Simulation summary

## B3 magnesium sulfide, temperature: 300, grain: 20, mass of: Mg, mass: 65.4
Boltzmann equation in r2SCAN, with Mg's mass set to 65.4 results
average lattice thermal conductivity at 300 K (BTE, r2SCAN) with the atomic mass of one element changed: 30.69 W m⁻¹ K⁻¹
largest eigenvalue of κ_lat (r2SCAN, phonon BTE, T = 300 K, one element's mass altered): 30.69 W m⁻¹ K⁻¹
r2SCAN BTE phonon thermal conductivity κph in the direction of poorest heat conduction at 300 K, with one element assigned a different mass: 30.69 W m⁻¹ K⁻¹
lattice thermal conductivity anisotropy κ_max/κ_min at 300 K with one element's mass changed (BTE, r2SCAN): 1.00
κ_lat (avg., isotopically pure, 300 K, r2SCAN-BTE, mass of one element modified): 33.99 W m⁻¹ K⁻¹
mean relative phonon linewidth at 300 K (BTE, r2SCAN, one element's mass changed): 1.22 %

## CdGa₄Sb₄S [R3m, No. 160], temperature: 300, mass of: Sb, mass: 74.9
Boltzmann equation in r2SCAN+rVV10, with Sb's mass set to 74.9 results
average lattice thermal conductivity at 300 K (BTE, r2SCAN) with the atomic mass of one element changed: 11.56 W m⁻¹ K⁻¹
largest eigenvalue of κ_lat (r2SCAN, phonon BTE, T = 300 K, one element's mass altered): 13.45 W m⁻¹ K⁻¹
r2SCAN BTE phonon thermal conductivity κph in the direction of poorest heat conduction at 300 K, with one element assigned a different mass: 7.77 W m⁻¹ K⁻¹
lattice thermal conductivity anisotropy κ_max/κ_min at 300 K with one element's mass changed (BTE, r2SCAN): 1.73
κ_lat (avg., isotopically pure, 300 K, r2SCAN-BTE, mass of one element modified): 11.78 W m⁻¹ K⁻¹
mean relative phonon linewidth at 300 K (BTE, r2SCAN, one element's mass changed): 1.01 %

## LiSi₂N₃ [Cmc2₁, No. 36], temperature: 300, mass of: Li, mass: 24.3
Boltzmann equation in r2SCAN, with Li's mass set to 24.3 results
average lattice thermal conductivity at 300 K (BTE, r2SCAN) with the atomic mass of one element changed: 29.40 W m⁻¹ K⁻¹
largest eigenvalue of κ_lat (r2SCAN, phonon BTE, T = 300 K, one element's mass altered): 31.95 W m⁻¹ K⁻¹
r2SCAN BTE phonon thermal conductivity κph in the direction of poorest heat conduction at 300 K, with one element assigned a different mass: 25.45 W m⁻¹ K⁻¹
lattice thermal conductivity anisotropy κ_max/κ_min at 300 K with one element's mass changed (BTE, r2SCAN): 1.26
κ_lat (avg., isotopically pure, 300 K, r2SCAN-BTE, mass of one element modified): 30.13 W m⁻¹ K⁻¹
mean relative phonon linewidth at 300 K (BTE, r2SCAN, one element's mass changed): 1.01 %

## ordered Mg₀.₇₅Zn₀.₂₅S [Pmn2₁, No. 31], temperature: 300, mass of: Mg, mass: 65.4
Boltzmann equation in r2SCAN+rVV10, with Mg's mass set to 65.4 results
average lattice thermal conductivity at 300 K (BTE, r2SCAN) with the atomic mass of one element changed: 20.89 W m⁻¹ K⁻¹
largest eigenvalue of κ_lat (r2SCAN, phonon BTE, T = 300 K, one element's mass altered): 21.67 W m⁻¹ K⁻¹
r2SCAN BTE phonon thermal conductivity κph in the direction of poorest heat conduction at 300 K, with one element assigned a different mass: 20.25 W m⁻¹ K⁻¹
lattice thermal conductivity anisotropy κ_max/κ_min at 300 K with one element's mass changed (BTE, r2SCAN): 1.07
κ_lat (avg., isotopically pure, 300 K, r2SCAN-BTE, mass of one element modified): 22.55 W m⁻¹ K⁻¹
mean relative phonon linewidth at 300 K (BTE, r2SCAN, one element's mass changed): 1.36 %

## sulvanite-type copper vanadium telluride, temperature: 300, mass of: V, mass: 180.9
Boltzmann equation in r2SCAN, with V's mass set to 180.9 results
average lattice thermal conductivity at 300 K (BTE, r2SCAN) with the atomic mass of one element changed: 5.81 W m⁻¹ K⁻¹
largest eigenvalue of κ_lat (r2SCAN, phonon BTE, T = 300 K, one element's mass altered): 5.81 W m⁻¹ K⁻¹
r2SCAN BTE phonon thermal conductivity κph in the direction of poorest heat conduction at 300 K, with one element assigned a different mass: 5.81 W m⁻¹ K⁻¹
lattice thermal conductivity anisotropy κ_max/κ_min at 300 K with one element's mass changed (BTE, r2SCAN): 1.00
κ_lat (avg., isotopically pure, 300 K, r2SCAN-BTE, mass of one element modified): 5.88 W m⁻¹ K⁻¹
mean relative phonon linewidth at 300 K (BTE, r2SCAN, one element's mass changed): 1.11 %

## InAl₂F₉ [P3̄c1, No. 165], temperature: 300, grain: 20, mass of: In, mass: 27.0
Boltzmann equation in r2SCAN, with In's mass set to 27 results
average lattice thermal conductivity at 300 K (BTE, r2SCAN) with the atomic mass of one element changed: 6.56 W m⁻¹ K⁻¹
largest eigenvalue of κ_lat (r2SCAN, phonon BTE, T = 300 K, one element's mass altered): 8.94 W m⁻¹ K⁻¹
r2SCAN BTE phonon thermal conductivity κph in the direction of poorest heat conduction at 300 K, with one element assigned a different mass: 5.37 W m⁻¹ K⁻¹
lattice thermal conductivity anisotropy κ_max/κ_min at 300 K with one element's mass changed (BTE, r2SCAN): 1.67
κ_lat (avg., isotopically pure, 300 K, r2SCAN-BTE, mass of one element modified): 6.56 W m⁻¹ K⁻¹
mean relative phonon linewidth at 300 K (BTE, r2SCAN, one element's mass changed): 1.74 %